SrThV2O8 (I-4m2, no. 119) by r2SCAN → me* 1.40 mₑ
PSe (C2/m, no. 12) by r2SCAN+rVV10 → me* 0.31 mₑ
MgScAlTe4 (I-4, no. 82), -1% axial strain in the [110] direction by r2SCAN → me* 0.57 mₑ
Li2NaAuO (P4/mmm, no. 123) by PBEsol (remark: doubtful) → me* 0.29 mₑ